{"compound": "Sc₂ZrO₅", "space_group": "Cmc2₁, #36", "method": "r2SCAN meta-GGA", "net spin moment [μB/atom]": 0.00}